Computed values

* VW3 [Immm]: DFT-r2SCAN resistivity at 300 K 4.4 μΩ cm
* Cs3(P2O2F10)(PF6) [P-1]: the Bethe-Salpeter equation for an X-ray absorption spectrum (on r2SCAN's bands) cross-section at the first peak of the O K edge by the Bethe-Salpeter equation 5.62 Mb
* AuPtFe₂ [Pmmm]: DFT-r2SCAN interband ε2 (0.5 eV) 24, interband ε2 (0.75 eV) 21, interband ε2 (1 eV) 23, interband ε2 (1.25 eV) 27, interband ε2 (1.5 eV) 28, interband ε2 (2 eV) 22
* CdRa₂B₆O₁₂ [R-3]: DFT-r2SCAN electron mass (in the ab plane) 0.56 m_e, electron mass (along c) 0.40 m_e
* rhombohedral Ga₂O₃(0001) with a TaN(10-10) [P-62m] overlayer: r2SCAN+rVV10 shortest distance across 1.93 Å, interface dipole 0.09 eV
* HfCa₄Ge₃O₁₂ [P-1]: DFT-r2SCAN lowest optical phonon at the zone centre (negative if imaginary) 121.8 cm⁻¹, mean electronic relative permittivity 4.035, long-wavelength refractive index (mean over directions) 2.009
* Ca2PdPt3 [R-3m]: DFT-PBEsol volume 18.3 Å³ per atom
* InAg₅Sr, (100) film, t ≈ 7 Å, outermost Ag atoms replaced with Li: DFT-r2SCAN density of states within about 0.2 eV of the Fermi level 0.432 states/eV per atom
* VAuBaTe₃ [P2₁/m]: r2SCAN+rVV10 field gradient Vzz (Ba) 3.01 ×10²¹ V/m², field gradient's asymmetry (Ba) 0.71, quadrupole coupling size (Ba) 17.2 MHz, highest NQR line (Ba) 9.28 MHz, field gradient Vzz (V) -3.81 ×10²¹ V/m², field gradient's asymmetry (V) 0.44
* CdHg₂Se₃ [Cc]: r2SCAN+SOC (remark: The undoped crystal's own electrons and holes change the coefficient by 10 μV/K or more up to 10¹⁹ per cm³ at 300 K, up to 10²⁰ at 600 K and up to 10²⁰ at 900 K, and the second set's often at heavier doping and lower temperature too. Those values, of which some even have their sign reversed, hang on the gap, and on giving electrons and holes the same relaxation time. r2SCAN can close a real gap) undoped conductivity over relaxation time (third, 300 K) 0.57 ×10¹⁸ per Ω m s, undoped conductivity over relaxation time (third, 600 K) 1.5 ×10¹⁸ per Ω m s, undoped conductivity over relaxation time (third, 900 K) 2.8 ×10¹⁸ per Ω m s
* Ti6O [P-31c], at 300 K: DFT-r2SCAN cubic forces at classical thermal displacements percent of harmonic 14, four phonon percent of heat carrying phonons scattering 2, tunnelling percent of conductivity 3
* Ru2RhAl3 [P4/mmm]: AM05 density of states within about 0.2 eV of the Fermi level 0.615 states/eV per atom
* RuCo₃ [P6₃/mmc]: DFT-r2SCAN largest atomic moment 1.94 μB, magnetisation 1.63 T, size of the spin polarisation at Fermi level 32 %, lead of parallel spins over the best other order 19 meV per magnetic atom
* Co₃OF₅ [P-1]: DFT-HSE06 calculated band gap 2.49 eV
* Sr2ScTeO6 [R-3]: DFT-r2SCAN states at Fermi level with spin-orbit coupling 0.30 per eV per atom
* Ni₃BaGe₂ [P6₃/mmc]: DFT-r2SCAN colour CIELAB (L*) 73, colour CIELAB (a*) 3, colour CIELAB (b*) 7, colour CIELAB (C*) 8
* half-Heusler NiMgSb [F-43m]: DFT-r2SCAN mean on site force constant (Mg) 84 N/m, mean on site force constant (Ni) 104 N/m, mean on site force constant (Sb) 129 N/m
* SnCd₂Li₄ [R-3m]: DFT-r2SCAN mean Bader charge (Li) 0.86 e, mean Bader charge (Cd) -0.70 e, mean Bader charge (Sn) -2.02 e
* tetragonal Ba₂PbO₄(112) with a tetragonal ZrO₂(101) overlayer: r2SCAN+rVV10 work of separation 1.59 J/m², shortest distance across 2.03 Å, interface dipole 1.52 eV
* LaB2O4Cl [P-1]: DFT-r2SCAN hole Frohlich coupling 8.42, mean longitudinal polar phonon 49 meV
* Ti₂CaBaO₆ [R3]: DFT-HSE06 calculated least direct gap 4.31 eV, density 5.02 g/cm³, energy above competing phases 40 meV/atom
* ordered Hg₀.₇₅Zn₀.₂₅Te [Pm], -1.2% uniaxial strain parallel to [100]: DFT-r2SCAN lowest optical phonon at the zone centre (negative if imaginary) 12.39 cm⁻¹
* In₂Zr₅C₃ [R-3m]: DFT-PBEsol energy of formation -0.83 eV per atom
* Y₅Ge₃ [P6₃/mcm]: DFT-r2SCAN plasma frequency 1.64 eV, rms Fermi velocity 2.24 ×10⁵ m/s, resistivity times mean free path 44.0 ×10⁻¹⁶ Ω m², lowest plasma frequency 1.56 eV, highest plasma frequency 1.77 eV, resistivity times mean free path along best axis 32.8 ×10⁻¹⁶ Ω m²
* NpCs₂I₄Cl₂ [C2/m]: r2SCAN+U net moment 0.00 μB per atom
* AgPtIrO6 [P-31c]: DFT-r2SCAN sizes of spin moments (with spin-orbit coupling, Ir) 0.62 μB
* cubic KMnF₃(111) with a tetragonal TaO₂(101) overlayer: r2SCAN+rVV10 shortest distance across 2.04 Å, interface dipole -0.12 eV
* HfSc₄As₅ [Immm]: DFT-r2SCAN states at the Fermi level per eV per atom of its element (Sc 3d) 0.25, states at the Fermi level per eV per atom of its element (Hf 5d) 0.50, states at the Fermi level per eV per atom of its element (As 4s) 0.002, states at the Fermi level per eV per atom of its element (As 4p) 0.076
* VCrIrAl [F-43m]: DFT-r2SCAN states at Fermi level with spin-orbit coupling 0.51 per eV per atom, cohesive energy with spin-orbit coupling 5.07 eV/atom
* V₂P₅ [Pnma]: DFT-HSE06 calculated band gap 0.00 eV
* Sc2PtPd, (110) film, about 9 Å thick, with Ru for the outermost Pd: DFT-PBEsol work function 3.96 eV
* Ag2Pd14Te9 [I4/m]: DFT-r2SCAN bulk modulus 104 GPa